First-principles data

YC2 (C2/m), neutral C vacancy (next to 2 C), 24-atom cell, Y-rich by LDA (remark: doubtful: it includes the strain energy of another functional's geometry) -> defect formation enthalpy ΔH_f 1.33 eV
SrAu11Cu (P-1, no. 2), neutral Au vacancy (next to 9 Au and 1 Cu), relative to the pure elements, supercell of 26 atoms by r2SCAN+SOC (remark: doubtful: it includes the strain energy of another functional's geometry) -> defect formation enthalpy ΔH_f 0.78 eV
Sr2Au3Zn4Al (P-4m2, no. 115), neutral Sr vacancy, relative to the pure elements, supercell of 30 atoms by PET-MAD-S 1.6 (machine-learned potential) -> defect formation enthalpy ΔH_f 3.17 eV
In3Ga2As4Sb (Cm, no. 8), neutral As vacancy (site 3 of 4), relative to the pure elements, supercell of 30 atoms by SevenNet-l3i5 (machine-learned potential) -> defect formation enthalpy ΔH_f 1.85 eV
InAl2PSb2 (P3m1, no. 156), neutral P vacancy, relative to the pure elements, supercell of 54 atoms by MS1 (remark: doubtful: it includes the strain energy of another functional's geometry) -> defect formation enthalpy ΔH_f 1.89 eV
PtAu4 (I4/m), neutral Au vacancy, 30-atom cell, Pt-rich by GGA-PBEsol -> defect formation enthalpy ΔH_f 0.97 eV
TaW3S4Se4 (Imm2), neutral W vacancy (next to 4 S and 2 Se), 24-atom cell, from the pure elements by r2SCAN+D3(BJ) -> defect formation enthalpy ΔH_f 4.49 eV
SrMgPd2Ga (I-4m2, no. 119), neutral Sr interstitial, relative to the pure elements, supercell of 25 atoms by GGA-PBEsol -> defect formation enthalpy ΔH_f 2.44 eV
NbCo4Ag (F-43m, no. 216), neutral Nb-on-Ag antisite, relative to the pure elements, supercell of 24 atoms by GGA-PBEsol -> defect formation enthalpy ΔH_f -1.05 eV
MgAg2MnO4 (P2/m, no. 10), neutral Ag vacancy (site 1 of 2), relative to the pure elements, supercell of 32 atoms by revTPSS (remark: doubtful: it includes the strain energy of another functional's geometry) -> defect formation enthalpy ΔH_f 1.66 eV
BaPtAs2O8 (C2/m, no. 12), neutral Ar at an interstitial site, relative to the pure elements, supercell of 36 atoms by r²SCAN -> defect formation enthalpy ΔH_f 1.90 eV
Al2Si2O7 (P21/c), neutral O vacancy (site 3 of 4), 44-atom cell, from the pure elements by HSE06 (remark: doubtful: it includes the strain energy of another functional's geometry) -> defect formation enthalpy ΔH_f 5.49 eV
CaGd4O7 (P-1, no. 2), neutral Ca vacancy, 2i site at (0.11, 0.33, 0.06), Ca-rich conditions by r²SCAN -> defect formation enthalpy ΔH_f 9.22 eV
In3SbSe2 (I4/mmm, no. 139), neutral Se-on-Sb antisite, relative to the pure elements, supercell of 30 atoms by r²SCAN -> defect formation enthalpy ΔH_f -0.77 eV
Sr3Pd4Sb4 (Immm, no. 71), neutral Sr vacancy (12-fold site), relative to the pure elements, supercell of 33 atoms by HSE06 (remark: doubtful: it includes the strain energy of another functional's geometry) -> defect formation enthalpy ΔH_f 3.91 eV
GeCr2VSe6 (R3, no. 146), neutral H at an interstitial site, relative to the pure elements, supercell of 40 atoms by MACE-MPA-0 (machine-learned potential) -> defect formation enthalpy ΔH_f 0.70 eV